ZnInSnN3 in Cc
functional: HSE06
cell volume: 339.8 Å³
number of formula units Z: 4

Hg2SnGeP4 in I-4, No. 82
functional: MACE-MPA-0 (machine-learned potential)
cell volume: 390.7 Å³
number of formula units Z: 2